Simulation summary

When amorphous Hf52Sc48 oxynitride with 50% N is calculated with r2SCAN+rVV10 (remark: a learned potential made the glass; this method failed its lab check; its conductivities tend to be low), the Allen–Feldman thermal conductivity κ<sub>AF</sub> at 300 K is 0.853 W/m·K and the thermal diffusivity (300 K) is 0.348 mm²/s.
When amorphous Zr52Al24Si19Hf5 oxynitride with 36% N is calculated with r2SCAN+rVV10 (remark: a learned potential made the glass; this method failed its lab check; its conductivities tend to be low), the Allen–Feldman thermal conductivity κ<sub>AF</sub> at 300 K is 0.937 W/m·K and the thermal diffusivity (300 K) is 0.396 mm²/s.